According to r2SCAN+U, Ba2VF8 (C2/m) has a principal EFG component Vzz at the Ba site of -14.0 ×10²¹ V/m², a η of the EFG at Ba of 0.43, a Ba NQCC (absolute value) of 79.9 MHz, a highest nuclear quadrupole resonance frequency of barium of 41.2 MHz, a principal EFG component Vzz at the V site of 12.2 ×10²¹ V/m² and a η of the EFG at V of 0.32.
At the HSE06 level, an O interstitial in melt-quenched amorphous SnO2 (site-averaged) (remark: this method missed its lab check; a learned potential made the glass; only 3 of 6 sites gave a value; often inside a band) shows a vertical CTL (+1 → 0) vs. VBM of 2.93 eV and a +1 → 0 charge transition level below the conduction band bottom, atoms fixed in the relaxed structure of charge state +1 of -0.61 eV.
According to r2SCAN + SOC, RbCeVO5 (#15) has a spin-splitting energy ΔE (VB) of 0.00 meV, a spin-splitting coefficient αVB of 0.00 eV Å, a spin-orbit-induced spin splitting in the conduction band of 0.00 meV and a spin-splitting coefficient αCB of 0.00 eV Å.
According to r2SCAN, FeTeSe (#31) has a N(EF) including spin-orbit coupling of 0.30 per eV per atom.
At the r2SCAN level, InAl4N5 (Imm2) shows a lowest zone-center optical phonon frequency (negative if imaginary) of 127.6 cm-1, an average κL at 300 K of 83.11 W/(m K) and a direction-averaged lattice contribution to the thermal conductivity at 300 K with every element isotopically pure of 83.41 W/(m K).
According to r2SCAN+rVV10, KCeTe2 (#166) has a modulus of elasticity in shear of 17.3 GPa, a Young's modulus E of 43.3 GPa, a ν of 0.25, a density of 4.78 g cm⁻³, a K of 28.6 GPa and a universal anisotropy of 1.1.
According to Tersoff (force field), wurtzite Si0.5Ge0.5 (#186) (at 2 GPa) has a cell volume per atom of 20.8 Å^3/atom.
At the rMS-RPBEl level, G-phase MnAl12 (ε_biax = -1.5% in the (001) plane) shows a cell volume per atom of 15.7 Å^3/atom.
According to r2SCAN, MgAl2O4 (Pnma) has a band gap Eg neglecting spin-orbit coupling (r2SCAN) of 4.89 eV.
At the PBEsol level, Ba2SnOS3 (#71) shows a lowest zone-center optical phonon frequency (negative if imaginary) of -65.62 cm-1.
According to PBEsol, Sr2CoO2ClI (I4mm) has a calculated bandgap of 0.00 eV.
At the r2SCAN level, RhPtGe (F-43m) shows a N(EF) including spin-orbit coupling of 0.35 per eV per atom.
According to rVV10, hexagonal holmium manganite (#185) (remark: in its own antiferromagnetic order; 4f moments left out) has a magnetization M of 0.00 μ_B/atom.
At the r2SCAN level, a neutral O monovacancy in Ti4ON3 (#221) (O-rich limit) shows an unrelaxed E_form of 4.72 eV and a total magnetic moment change ΔM of 0.0 Bohr magnetons.
At the r2SCAN level, Y6NiAs2 (#189) shows an Y 4d PDOS at EF (states/eV/Y atom) of 0.62, a Ni 3d PDOS at EF (states/eV/Ni atom) of 0.24, an As 4s PDOS at EF (states/eV/As atom) of 0.009 and an As 4p PDOS at EF (states/eV/As atom) of 0.079.
According to PBEsol, a (100)-oriented film of Co3PtNi2 (around 11 Å in thickness, indices relative to the ordered structure's axes, outermost Ni exchanged for Fe) has a work function Φ of 4.39 eV.